Calculated properties

Calculations on KCm2NbO6 (space group #12) with r2SCAN meta-GGA yield an electron density of states mass of 5.2 m_e, an effective density of conduction states at 300 K of 3e+20 per cm³, a distance to the next conduction band of its spin of 0.03 eV, a hole mass of 5.0 m_e, a hole density of states mass of 6.4 m_e and an effective density of valence states at 300 K of 4.1e+20 per cm³.

Calculations on K3Sc2US6 (space group #12) with r2SCAN meta-GGA yield an electron density of states mass of 1.5 m_e, an effective density of conduction states at 300 K of 4.6e+19 per cm³, a distance to the next conduction band of its spin of 0.13 eV, a hole mass of 16 m_e, a hole density of states mass of 14 m_e and an effective density of valence states at 300 K of 1.3e+21 per cm³.

Calculations on KLi3PbO4 (space group P-1) with r2SCAN meta-GGA yield an electron density of states mass of 0.53 m_e, an effective density of conduction states at 300 K of 9.8e+18 per cm³, a distance to the next conduction band of 1.34 eV, a hole mass of 5.2 m_e, a hole density of states mass of 11 m_e and an effective density of valence states at 300 K of 8.6e+20 per cm³.

Calculations on C17H16O4S (space group #9) with r2SCAN+rVV10 yield an electron density of states mass of 12 m_e, an effective density of conduction states at 300 K of 1.1e+21 per cm³, a distance to the next conduction band of 0.00 eV, a hole density of states mass of 22 m_e, an effective density of valence states at 300 K of 2.6e+21 per cm³ and a distance to the next valence band of 0.00 eV.

With r2SCAN+U, we obtain for ZnVF6 (space group #12) an electron density of states mass of 21 m_e, an effective density of conduction states at 300 K of 2.3e+21 per cm³, a distance to the next conduction band of its spin of 0.00 eV, a distance to the conduction bottom of the other spin of 0.73 eV, a hole mass of 21 m_e and a hole density of states mass of 19 m_e.

With r2SCAN meta-GGA, we obtain for AgCNH2S2 (space group #122) an electron density of states mass of 1.2 m_e, an effective density of conduction states at 300 K of 3.3e+19 per cm³, a distance to the next conduction band of 0.35 eV, a hole mass of 2.8 m_e, a hole density of states mass of 7.9 m_e and an effective density of valence states at 300 K of 5.5e+20 per cm³.

With r2SCAN meta-GGA, we obtain for Cs2Mo3O10 (space group C2/c) an electron density of states mass of 15 m_e, an effective density of conduction states at 300 K of 1.5e+21 per cm³, a distance to the next conduction band of 0.00 eV, a hole mass of 12 m_e, a hole density of states mass of 9.3 m_e and an effective density of valence states at 300 K of 7.1e+20 per cm³.

Calculations on RbAgCdTe2 (space group #119) with r2SCAN+rVV10 yield an electron density of states mass of 0.18 m_e, an effective density of conduction states at 300 K of 1.9e+18 per cm³, a distance to the next conduction band of 1.30 eV, a hole mass of 1.0 m_e, a hole density of states mass of 4.7 m_e and an effective density of valence states at 300 K of 2.6e+20 per cm³.